DFT results

Calculations on electrons in ScAgS₂ (P3̄m1) with HSE06 with spin–orbit coupling yield a Seebeck coefficient at room temperature and a carrier concentration of 1e+18 cm⁻³ of -536 uV/K, a Seebeck coefficient at room temperature and a carrier concentration of 1e+19 cm⁻³ of -339 uV/K, a Seebeck coefficient at room temperature and a carrier concentration of 1e+20 cm⁻³ of -158 uV/K and a Seebeck coefficient at room temperature and a carrier concentration of 1e+21 cm⁻³ of -51 uV/K.
Calculations on electrons in Ga₂Ba₃O₆ (I4/mmm) with r2SCAN with spin–orbit coupling yield a Seebeck coefficient at 600 K and a carrier concentration of 1e+18 cm⁻³ of -493 uV/K, a Seebeck coefficient at 600 K and a carrier concentration of 1e+19 cm⁻³ of -298 uV/K and a Seebeck coefficient at 600 K and a carrier concentration of 1e+20 cm⁻³ of -126 uV/K.
Calculations on Al5N2PAs2 (R3m) with OFR2 yield a calculated band gap E_g of 0.00 eV.
Calculations on Mg2WRh5B2 (P4/mbm) with r2SCAN yield a ⟨ε_2^inter⟩ (800–2500 nm) of 30.
Calculations on GaRuFeNb (F4̄3m) with r2SCAN yield an elastic shear modulus of 117 GPa, a Young's modulus of elasticity of 295 GPa, a ν of 0.26, a calculated density of 9.62 g/cc, a bulk modulus (K) of 202 GPa and a universal anisotropy factor A_U of 0.04.
With r2SCAN, we obtain for Au₂ZnF₈ (P2₁/c) (temperature: 300 K) a wavenumber below which vibrational modes carry 50% of the heat current of 32 1/cm and a wavenumber below which vibrational modes carry 90% of the heat current of 127 1/cm.
Calculations on Zn₃Rh₂Ti₃ (P6̄2m) with r2SCAN yield a g(E_F) of 0.59 per eV per atom.
Calculations on MgAs₂ (I4₁22) with PBEsol yield a lowest optical phonon frequency at Γ (imaginary shown as negative) of 73.54 1/cm.
With r2SCAN shifted to the HSE06 gap, we obtain for K2PbIn2O6 (C2/m) a refractive index n for 589 nm light polarised normal to (001) of 1.86, an index of refraction for a-polarized light (589 nm) of 1.98 and a refractive index along the b axis at 589 nm of 1.99.
Calculations on the Se vacancy in Ba₂OSe (Pmn2₁) with r2SCAN+rVV10 with HSE06 band edges (remark: further charges may be stable) yield a zero-phonon line energy E_ZPL for capture of a hole by the defect with charge +1 of 1.47 eV, a relaxation energy E_rel (hole capture, initial charge +1) of 0.57 eV, an average phonon energy for hole capture in charge state +1 of 25 meV, a lower bound to the Huang-Rhys S factor for hole capture at a centre in charge state +1 of 23.3, a classical hole capture barrier (q = +1) of 0.35 eV and a vertical emission energy for radiative hole capture by the +1 state of 0.90 eV.
Calculations on Ni₇PdSi₈ (Cm) (under biaxial strain of +1% in the (010) plane) with r2SCAN yield a cell parameter a of 11.42 angstrom, a lattice parameter b of 6.562 angstrom, a c-axis lattice parameter of 5.269 angstrom, a calculated density of 6.239 g/cc, a mean nearest-neighbour distance of 2.286 angstrom and a minimum distance from Ni to its nearest neighbors of 2.254 angstrom.
Calculations on Sn2TeS6 (P-31m) with r2SCAN+rVV10 yield a calculated spin-orbit-corrected direct band-gap energy of 1.47 eV.
Calculations on Fe3Ni2Rh3 (Immm) with r2SCAN yield a ⟨V_Bader⟩(Fe) of 10.1 Å³, a ⟨V_Bader⟩(Ni) of 11.5 Å³ and a ⟨V_Bader⟩(Rh) of 16.1 Å³.
Calculations on NiLa₂O₃F₂ (Cccm) with r2SCAN+U yield a calculated density of 6.59 g/cc.
With r2SCAN, we obtain for the Ti₄As₃ (611) surface (I4̄3d) a surface energy of 1.35 J m⁻².
Calculations on SnSr₃S₄ (R3̄m) with r2SCAN yield a calculated density of 3.91 g/cc, a formation energy with respect to competing phases of 52 meV per atom and a cohesive energy per atom of 4.48 eV atom⁻¹.